Calculated properties

tetragonal Fe2IrPt (I4/mmm) | DFT-r2SCAN | unscreened plasma energy of free electrons 4.72 eV | least unscreened plasma energy over polarisations 3.70 eV | lowest plasmon 20.08 eV | sunlight absorbed by an opaque piece 36 % | daylight through a 10 nm film 8 % | width of hyperbolic range 0.07 eV
Ta3Nb4Sn (P4/mmm) | DFT-r2SCAN | unscreened plasma energy of free electrons 4.62 eV | least unscreened plasma energy over polarisations 4.50 eV | lowest plasmon 20.47 eV | plasmonic quality −ε1/ε2 at 633 nm 0.21 | sunlight absorbed by an opaque piece 39 % | daylight through a 10 nm film 25 %
Hf3NbO (Pm-3m) | DFT-r2SCAN | unscreened plasma energy of free electrons 4.62 eV | lowest plasmon 9.68 eV | plasmonic quality −ε1/ε2 at 633 nm 0.14 | sunlight absorbed by an opaque piece 40 % | daylight through a 10 nm film 24 % | mean interband ε2 from 800 to 2500 nm 36
hexagonal ZrNb2AlB8 (P6/mmm) | DFT-r2SCAN | unscreened plasma energy of free electrons 5.18 eV | least unscreened plasma energy over polarisations 4.41 eV | lowest plasmon 22.60 eV | plasmonic quality −ε1/ε2 at 633 nm 0.00 | sunlight absorbed by an opaque piece 41 % | daylight through a 10 nm film 22 %
orthorhombic Pd3Cu2Au3 (Pmmm) | DFT-r2SCAN | unscreened plasma energy of free electrons 6.21 eV | least unscreened plasma energy over polarisations 5.94 eV | plasmonic quality −ε1/ε2 at 633 nm 0.50 | sunlight absorbed by an opaque piece 34 % | daylight through a 10 nm film 30 % | width of hyperbolic range 0.00 eV
DyPdGa (Pnma) | DFT-r2SCAN | unscreened plasma energy of free electrons 3.86 eV | least unscreened plasma energy over polarisations 3.14 eV | lowest plasmon 13.57 eV | plasmonic quality −ε1/ε2 at 633 nm 0.47 | sunlight absorbed by an opaque piece 39 % | daylight through a 10 nm film 36 %
YAg2Al2 (P4/nmm) | DFT-r2SCAN | unscreened plasma energy of free electrons 5.71 eV | least unscreened plasma energy over polarisations 5.37 eV | lowest plasmon 11.80 eV | plasmonic quality −ε1/ε2 at 633 nm 0.65 | sunlight absorbed by an opaque piece 36 % | daylight through a 10 nm film 43 %
U2Co2Sn (P4/mbm) | DFT-r2SCAN | unscreened plasma energy of free electrons 2.89 eV | least unscreened plasma energy over polarisations 2.75 eV | lowest plasmon 15.43 eV | sunlight absorbed by an opaque piece 41 % | daylight through a 10 nm film 17 % | width of hyperbolic range 0.00 eV
cubic TiNbCrMn (F-43m) | DFT-r2SCAN | unscreened plasma energy of free electrons 5.55 eV | lowest plasmon 10.34 eV | sunlight absorbed by an opaque piece 43 % | daylight through a 10 nm film 15 % | mean interband ε2 from 800 to 2500 nm 18
rhombohedral Mg3ZrRh4 (R-3m) | DFT-r2SCAN | unscreened plasma energy of free electrons 5.09 eV | least unscreened plasma energy over polarisations 4.81 eV | lowest plasmon 15.14 eV | plasmonic quality −ε1/ε2 at 633 nm 0.24 | sunlight absorbed by an opaque piece 41 % | daylight through a 10 nm film 27 %
rhombohedral Sc3Pd2Al7 (R-3m) | DFT-r2SCAN | unscreened plasma energy of free electrons 4.14 eV | least unscreened plasma energy over polarisations 3.03 eV | lowest plasmon 15.44 eV | sunlight absorbed by an opaque piece 43 % | daylight through a 10 nm film 23 % | width of hyperbolic range 0.00 eV